DFT results

As measured, Mo3Ge (Pm-3n) has a formation enthalpy of -21 kJ/mol. DFT-HSE06 predicts that A15 Mo3Ge (space group Pm-3n) has a formation energy of -0.2 eV per atom. DFT-r2SCAN predicts that Sr4Al6MoO16 (space group No. 119) has a volume of 16 Å³ per atom. DFT-r2SCAN predicts that O vacancy in amorphous Y2O3 (mean over sites) (remark: the same calculation in HSE06 failed its lab check; a learned potential made the glass) has a transition level above valence band (+2/+1) of 3.19 eV and a transition level above valence band (-1/-2) of 4.15 eV. r2SCAN with HSE06 band edges predicts that Al on Si's site in Cu2CdSiSe2S2 (space group C2) (in the growth that favours it most) has a formation energy with Fermi level at valence band top (charge 0) of 1.28 eV and a formation energy with Fermi level at valence band top (charge -1) of 1.38 eV. DFT-r2SCAN predicts that Ba2Zn2O2TeSe (space group No. 156) (evaluated at temperature T = 300 K) has a frequency below which heat is carried (50%) of 46 cm-1 and a frequency below which heat is carried (90%) of 116 cm-1. RPA+ on r2SCAN's orbitals gives F migration by the interstitial mechanism in ZnSe (zinc-blende, charge -1) (remark: this method missed its lab check) a migration barrier (in all three dimensions) of 1.29 eV. r2SCAN+rVV10 gives C13H12N2O2 (space group No. 4) an energy above hull of 291 meV/atom, a cohesive energy of 5.01 eV/atom and a density of 1.45 g/cm³. DFT-r2SCAN gives ScCu6Al6 (space group No. 71) a width of hyperbolic range of 0.00 eV and a mean interband ε2 from 800 to 2500 nm of 36. r2SCAN+U+rVV10 predicts that C6H24Ba2N2NiO24 (space group No. 2) has a net magnetic moment of 0.0 μB per atom. DFT-r2SCAN predicts that La2Rh4GaP3 (space group No. 115) has a unscreened plasma energy of free electrons of 3.32 eV, a least unscreened plasma energy over polarisations of 1.92 eV, a lowest plasmon of 16.25 eV, a plasmonic quality −ε1/ε2 at 633 nm of 0.02, a sunlight absorbed by an opaque piece of 47 % and a daylight through a 10 nm film of 35 %. r2SCAN+U gives La2CuMnO6 (space group No. 12) a largest spin moment within a sphere of 2.67 μB. DFT-r2SCAN predicts that SrMgAg4 (space group No. 216) (remark: metallic, and in good metals electrons carry most of the heat) has a bulk over shear modulus of 3.53, a longitudinal sound speed of 3.51 km/s, a transverse sound speed of 1.59 km/s, a mean sound speed of 1.80 km/s, a Debye temperature of 192 K and a minimum lattice thermal conductivity of 0.48 W/(m K). PET-OMat-S (machine-learned potential) predicts that NbNiSi3 (space group Cmmm) has a volume of 14 Å³ per atom. DFT-r2SCAN predicts that Zr2PtP (space group No. 11) has a mean Bader charge (Zr) of 1.68 e, a mean Bader charge (Pt) of -1.92 e and a mean Bader charge (P) of -1.44 e. DFT-PBEsol predicts that MoCo2B2 (space group I4/mmm) has a formation energy of -0.4 eV per atom. DFT-r2SCAN predicts that Nb2Ni2Pt (space group No. 127) has a states at the Fermi level per eV per atom of its element (Nb 4d) of 0.90, a states at the Fermi level per eV per atom of its element (Ni 3d) of 0.42 and a states at the Fermi level per eV per atom of its element (Pt 5d) of 0.29.